Al3NPAs (Imm2, no. 44), uniaxial [010] strain of -1% | r2SCAN meta-GGA | distance from nitrogen to the furthest atom in its first coordination sphere 2.028 Å | average transverse strain 0.301 %